{"formula": "anti-Ruddlesden-Popper Ca4Sb2O", "case": "Sb-on-O antisite defect, optimal growth conditions for forming the defect", "xc": "r2SCAN+rVV10 with HSE06 band edges", "remark": "further charges may be stable", "E_f(q = +2, EF = E_VBM) [eV]": 3.08, "E_f(q = +1, EF = E_VBM) [eV]": 3.85, "E_f(q = 0, EF = E_VBM) [eV]": 4.73, "E_f(q = -1, EF = E_VBM) [eV]": 5.24}
{"formula": "orthorhombic ordered Ga0.5Al0.5N", "sg": "Pmc21", "case": "Fe-for-Ga substitution, optimal growth conditions for forming the defect", "xc": "r2SCAN with HSE06 band edges", "E_f(q = +2, EF = E_VBM) [eV]": 0.36, "E_f(q = +1, EF = E_VBM) [eV]": 0.59, "E_f(q = 0, EF = E_VBM) [eV]": 1.39, "E_f(q = -1, EF = E_VBM) [eV]": 4.88, "E_f(q = -2, EF = E_VBM) [eV]": 10.20}
{"formula": "trigonal ordered Cd0.5Zn0.5Se", "sg": "P3m1", "case": "F-for-Se substitution, growth environment in which the defect forms most readily, lattice site 1b (1/3, 2/3, 0.85)", "xc": "r2SCAN+rVV10 with HSE06 band edges", "E_f(q = +1, EF = E_VBM) [eV]": -0.24, "E_f(q = 0, EF = E_VBM) [eV]": 1.16, "E_f(q = -1, EF = E_VBM) [eV]": 2.23}
{"formula": "rhombohedral ScWN3", "sg": "R3c", "case": "interstitial N, in equilibrium with the competing phases the host would decompose into", "xc": "r2SCAN with HSE06 band edges", "remark": "further charges may be stable", "E_f(q = -1, EF = E_VBM) [eV]": 4.73, "E_f(q = -3, EF = E_VBM) [eV]": 10.41}